Simulation summary

We ran r²SCAN+rVV10 on ordered Ba1.5Sr0.5Zn (space group No. 99) and found that its energy above the ground-state hull is 3 meV/atom, its E_coh is 2.13 eV per atom, its DOS(EF) is 0.89 per eV per atom, its bare electronic specific heat coefficient γ is 6.27 mJ/(mol K²) and its density is 4.25 g cm⁻³. When La3Ga4Si6 (space group No. 164) is calculated with r2SCAN meta-GGA, the energy above the ground-state hull is 103 meV/atom, the E_coh is 4.40 eV per atom, the DOS(EF) is 0.44 per eV per atom, the bare electronic specific heat coefficient γ is 13.7 mJ/(mol K²) and the density is 5.08 g cm⁻³. We ran r²SCAN+U+rVV10 on RbCuBr3 (space group No. 139) and found that its energy above the ground-state hull is 0.0 meV/atom, its DOS(EF) is 0.08 per eV per atom, its bare electronic specific heat coefficient γ is 0.95 mJ/(mol K²) and its density is 4.61 g cm⁻³. When YScGa6 (space group No. 187) is calculated with r2SCAN meta-GGA, the energy above the ground-state hull is 44 meV/atom, the E_coh is 3.65 eV per atom, the DOS(EF) is 0.28 per eV per atom, the bare electronic specific heat coefficient γ is 5.28 mJ/(mol K²) and the density is 6.29 g cm⁻³. We ran r2SCAN meta-GGA on Ca2AgZn2 (space group No. 15) and found that its energy above the ground-state hull is 45 meV/atom, its E_coh is 2.26 eV per atom, its DOS(EF) is 0.66 per eV per atom, its bare electronic specific heat coefficient γ is 7.80 mJ/(mol K²) and its density is 4.60 g cm⁻³. When Ti5CrIr4 (space group No. 123) is calculated with r2SCAN meta-GGA, the energy above the ground-state hull is 84 meV/atom, the E_coh is 6.28 eV per atom, the DOS(EF) is 0.87 per eV per atom, the bare electronic specific heat coefficient γ is 20.4 mJ/(mol K²), the density is 11.99 g cm⁻³ and the E_form (SOC) is -0.733 eV per atom. We ran r2SCAN meta-GGA on Ti3Co2Ag (space group No. 123) and found that its energy above the ground-state hull is 72 meV/atom, its E_coh is 4.61 eV per atom, its DOS(EF) is 0.63 per eV per atom, its bare electronic specific heat coefficient γ is 8.88 mJ/(mol K²) and its density is 6.99 g cm⁻³. When FeTe2 (space group No. 12) is calculated with r2SCAN meta-GGA, the energy above the ground-state hull is 55 meV/atom, the E_coh is 3.10 eV per atom, the DOS(EF) is 0.49 per eV per atom, the bare electronic specific heat coefficient γ is 3.45 mJ/(mol K²), the density is 6.79 g cm⁻³ and the E_form (SOC) is -0.031 eV per atom. As measured, FeTe2 (Pnnm) has a cohesive energy of 3.02 eV per atom (atomization enthalpy at 298 K, from formation enthalpy). As measured, FeTe2 (frohbergite, Pnnm) has a density of 8.067 g/cm³ (calculated from X-ray cell). As measured, FeTe2 (ε, Pnnm) has a formation enthalpy of -17.3 kcal/mol (298 K). When Gd3Ir (space group Pnma) is calculated with r2SCAN meta-GGA, the energy above the ground-state hull is 5 meV/atom, the E_coh is 5.33 eV per atom, the DOS(EF) is 0.75 per eV per atom, the bare electronic specific heat coefficient γ is 7.12 mJ/(mol K²), the density is 9.84 g cm⁻³ and the E_form (SOC) is -0.528 eV per atom. When Ca2Rh2In3Sn (space group No. 8) is calculated with r2SCAN meta-GGA, the energy above the ground-state hull is 0.0 meV/atom, the E_coh is 3.84 eV per atom, the DOS(EF) is 0.48 per eV per atom, the bare electronic specific heat coefficient γ is 9.04 mJ/(mol K²), the density is 7.00 g cm⁻³ and the E_form (SOC) is -0.654 eV per atom. We ran r2SCAN meta-GGA on SrMg5Cu2 (space group No. 71) and found that its energy above the ground-state hull is 46 meV/atom, its E_coh is 2.33 eV per atom, its DOS(EF) is 0.51 per eV per atom, its bare electronic specific heat coefficient γ is 9.68 mJ/(mol K²) and its density is 3.08 g cm⁻³. We ran r2SCAN meta-GGA on La2Mg2In3 (space group No. 63) and found that its energy above the ground-state hull is 9 meV/atom, its E_coh is 3.19 eV per atom, its DOS(EF) is 0.34 per eV per atom, its bare electronic specific heat coefficient γ is 5.60 mJ/(mol K²) and its density is 5.66 g cm⁻³.